DFT results

Within GGA-PBEsol, rhombohedral Al5In2As6Sb (space group R3m) is found to have a calculated band gap Eg of 0.00 eV.
hexagonal Al3RhCa3Si2 (space group P-62m) was studied in r²SCAN, where its calculated band gap Eg equals 0.00 eV.
Within evGW0@r²SCAN, monoclinic In2GaBP4 (space group Pm) is found to have a calculated band gap Eg of 1.24 eV.
Within HSEsol+SOC, tetragonal Sn2W (space group I4/mcm) is found to have a calculated band gap Eg of 0.00 eV.
monoclinic AlMn3Mg2S8 (space group C2/m) was studied in r²SCAN, where its calculated band gap Eg equals 0.00 eV.
MgCdMn4Te6 (space group P3m1) was studied in HSEsol (remark: not the ground state), where its calculated band gap Eg equals 1.73 eV.
tetragonal ordered Na0.5Li1.5Se (space group P-4m2) was studied in HSE06, where its calculated band gap Eg equals 3.92 eV.
Within M06-HF, RbCN (space group Pmmn) (on the lattice of KCN) is found to have a calculated band gap Eg of 12.88 eV.
Within HSE06, Sr2CuIO6 (space group I4/m) is found to have a calculated band gap Eg of 0.00 eV.
tetragonal TiMgCs2Te4 (space group I-42m) was studied in TPSS, where its calculated band gap Eg equals 1.40 eV.
Within HSE06, MoO2Br2 (space group Cc) is found to have a calculated band gap Eg of 2.13 eV.
In3AlAs3Sb (space group Pm) was studied in HSE06, where its calculated band gap Eg equals 0.32 eV.